Computed values

According to PBE, PdGe [P2_13] has a cell volume V of 129.4 Å³, a number of atoms in the cell of 8 and a volume per atom of 16.18 Å³. At the PBEsol level, Ni2SnSe3 [P-3m1] shows a cell volume V of 219.8 Å³ and a number of formula units Z of 2. At the HSE06+D3 level, InBi3S6 [R3m] shows a cell volume V (hexagonal axes, 30 atoms) of 714.6 Å³ and a volume per atom of 23.82 Å³. According to r2SCAN, ScYNaKSe4 [P2/m] has a cell volume V of 210.9 Å³ and a number of formula units Z of 1.